formula & symmetry & case & method & remark & result & expt. \\
\hline
Ca2Cu9Zn3 & C222 & neutral Zn vacancy, site 2d at 0 0 0.5, Zn-rich & r2SCAN & - & formation energy before geometry optimization 1.81 eV; total magnetic moment change ΔM 0.0 μ_B & - \\
CeS3 & Cmcm & - & r2SCAN+rVV10 shifted to the HSE06 gap & - & calculated excess of the optical onset over the energy gap 0.19 eV; direct-transition absorption onset at α = 10 × 10⁴ cm⁻¹ 1.86 eV; absorption coefficient at 589 nm from direct transitions 22 per μm; maximum theoretical PV efficiency for a 0.5-micrometer-thick absorber (direct absorption only) 26.4 % & - \\
CrMnFeAl & R3m & - & r2SCAN & - & first-neighbor distance r(Cr–Fe) 2.32 angstrom; first-neighbor distance r(Cr–Mn) 2.52 angstrom; first-neighbor distance r(Fe–Al) 2.53 angstrom & - \\
FeSi2 (iron disilicide) & C2/m & - & r2SCAN & - & interband contribution to ε2 at 3 eV 21; interband contribution to ε2 at 5 eV 24 & - \\
GeAs4Te7 & P-3m1 & n-type conduction & r2SCAN + spin-orbit coupling & The undoped crystal's own electrons and holes change the coefficient by 10 μV/K or more up to 10¹⁸ per cm³ at 300 K, up to 10¹⁹ at 600 K and up to 10²⁰ at 900 K, and the second set's often at heavier doping and lower temperature too. Those values, of which some even have their sign reversed, hang on the gap, and on giving electrons and holes the same relaxation time. r2SCAN usually makes a gap too narrow & Seebeck coefficient S at T = 600 K and doping concentration 1e+20 cm⁻³ -173 uV/K & - \\
MgV2Se4 & C2/m & - & r2SCAN & - & magnetic moment on the vanadium atom 1.87 μ_B & - \\
non-crystalline Se55As32Sn13 & - & - & r2SCAN & a learned potential made the glass & static dielectric constant 17.147 & - \\
YGaF6 & Fm-3m & - & PBEsol & - & static εr 6.0 & - \\
In(001) [I4/mmm]/SnO2(110) [P42/mnm] interface & - & - & r2SCAN+rVV10 & - & minimum distance across the interface d_min 2.33 angstrom; potential step due to the interface dipole -1.86 eV & - \\
BaYCuTeSe2 & Cmcm & - & r2SCAN + spin-orbit coupling & The undoped crystal's own electrons and holes change the coefficient by 10 μV/K or more up to 10¹⁸ per cm³ at 900 K, and the second set's often at heavier doping and lower temperature too. Those values hang on the gap, and on giving electrons and holes the same relaxation time. r2SCAN usually makes a gap too narrow. HSE06 gives these bands a gap of 1.32 eV & Seebeck coefficient α at 600 K without doping -13 uV/K; Seebeck coefficient α at 900 K without doping -59 uV/K & - \\
MgZrCoRh & P-42m & on the lattice of MgZrRuRh & HSE06 & - & average DOS within approximately ±0.4 eV of the Fermi level 0.280 states/eV per atom & - \\
Rb3Ce2ScSe6 & C2/m & - & HSE06 & - & calculated electronic band gap 2.79 eV & - \\
graphite (carbon) & P63/mmc & - & r2SCAN+rVV10 & - & linear thermal expansion coefficient αa at room temperature -1.3 10⁻⁶/K; axial thermal expansivity (1/b)(db/dT) at room temperature -1.3 10⁻⁶/K; linear thermal expansion coefficient along the c axis at room temperature 24.0 10⁻⁶/K & linear thermal expansion coefficient = 1 10⁻⁶/K (graphite, single crystal, in the basal plane, average coefficient), linear thermal expansion coefficient = 27 10⁻⁶/K (graphite, along c, 293 K) \\
LaAg2Zn3 & P6/mmm & - & r2SCAN & - & ħω_p 5.1 eV; root-mean-square Fermi velocity 0.64 ×10⁶ m/s; DOS at EF summed over both spin channels 0.46 per eV per atom; total e–ph coupling constant 0.59; λtr 0.56; median phonon energy weighted by α_tr²F(ω)/ω 9.1 meV & - \\
SrNbNO2 & P4mm & - & HSE06 & - & ΔHf -2.42 eV atom⁻¹ & - \\
CsGa(SeO4)2 & P-3 & - & r2SCAN & - & electron mass m* in the basal (ab) plane 0.55 m_e; c-axis electron effective mass 0.90 m_e & - \\
K5CoO2S & P4/mmm & - & r2SCAN+rVV10 & - & effective mass of electrons 0.95 m_e & - \\
C10H5BrO3 & P-1 & - & r2SCAN+rVV10 & - & electron effective mass for density of states calculations 5.9 m_e; 300 K effective density of conduction-band states NC 3.6e+20 cm⁻³; energy distance from the lowest conduction band to the next 0.05 eV; hole mass 7.9 m_e; density-of-states mass md* for holes 6.7 m_e; valence-band effective DOS at room temperature 4.4e+20 cm⁻³ & - \\
Nb6TeSe2 & C2/m & - & r2SCAN+rVV10 & - & Nb 4d projected DOS at the Fermi level (states/eV per Nb atom) 0.86; Te 5s projected DOS at the Fermi level (states/eV per Te atom) 0.019; Te 5p projected DOS at the Fermi level (states/eV per Te atom) 0.23; Se 4p projected DOS at the Fermi level (states/eV per Se atom) 0.13 & - \\
Cs2KMoBr6 & Fm-3m & - & r2SCAN & - & net spin moment 0.30 μ_B/atom & - \\
Mn4Co3Pt & Pmmm & - & r2SCAN & - & intraband plasma frequency 4.42 eV; rms electron group velocity at EF 3.50 ×10⁵ m/s; resistivity–mean free path product (ρλ) 10.2 ×10⁻¹⁶ Ω m²; minimum plasma frequency 4.28 eV; largest principal value of ωp 4.57 eV; resistivity × MFP along the best axis 9.62 ×10⁻¹⁶ Ω m² & - \\
YSi2(001) [I41/amd]/CaMg2Bi2(0001) [P-3m1] interface & - & - & r2SCAN+rVV10 & - & minimum distance across the interface d_min 2.60 angstrom; potential step due to the interface dipole 0.791 eV & - \\
L11 PtPd & R-3m & - & AM05 & - & average DOS within approximately ±0.2 eV of the Fermi level 1.951 states/eV per atom; mean Fermi speed 3.418 10⁵ m/s & - \\
Nb6RuAl & Pm-3 & - & r2SCAN & - & unscreened Drude plasma energy 3.49 eV; lowest bulk plasmon energy 20.92 eV; localized surface plasmon resonance quality factor −ε1/ε2 at 633 nm 0.42; total solar absorptance of an opaque surface 32 %; T_vis of a 10 nm film 13 %; average imaginary part of the interband relative permittivity (800–2500 nm) 71 & - \\